DFT results

Calculations on the IrSn–AlGaSb<sub>2</sub> (110) interface with r²SCAN with HSE06 band edges (remark: this method failed its lab check) yield an electron barrier of 0.45 eV and a hole barrier of 0.40 eV.
Calculations on a substitutional Ni impurity at the Al site in Al<sub>2</sub>SiS (No. 122) (1/32 substitution) with DFT-r2SCAN yield a net spin moment of the cell of 1 μB and a largest spin moment on one atom of 0.757 μB.